Simulation summary

formula  space group  system  method  result
KAl(BH4)4  #70  electrons in the conduction band  r2SCAN with spin–orbit coupling  S (900 K, doping 1e+18 cm⁻³) -756 μV/K; S (900 K, doping 1e+19 cm⁻³) -558 μV/K; S (900 K, doping 1e+20 cm⁻³) -360 μV/K; S (900 K, doping 1e+21 cm⁻³) -166 μV/K
melilite-type Na2ZnV2O7  -  -  hybrid DFT (HSE06)  calculated smallest valence-to-conduction band separation at the same k-point 4.90 eV; calculated band-gap energy (incl. SOC) 4.90 eV
SrGeF  #166  -  HISS  calculated Eg (direct) 1.342 eV
(110)-oriented TaVW4 surface  #123  film 6.7 angstroms in thickness  DFT (PBEsol)  workfunction 4.90 eV